| Formula | Functional | θ_Debye [K] | experiment |
|---|---|---|---|
| yttrium aluminum garnet (Y3Al5O12) | DFT-HSE06 | 745 | Debye temperature 750 K (single crystal) |
| fct iron platinum | r2SCAN0 | 326 | FePt (L1_0, P4/mmm): Debye temperature 340 K (correlated Debye model) |